formula, space group, case, method, remark, energy separation between the deepest defect level and the nearest band edge [eV]
RbNa2Bi, Pmmn, interstitial Cd, a hydrogen-like model (on r2SCAN+rVV10's band mass), a hydrogen-like estimate, 0.04
monoclinic Ga2CaO4, -, molybdenum substitutional on gallium, "r2SCAN, against HSE06's band edges", -, 2.13
δ′-SrSiO3, -, aluminum interstitial defect, "r2SCAN, against HSE06's band edges", -, 2.70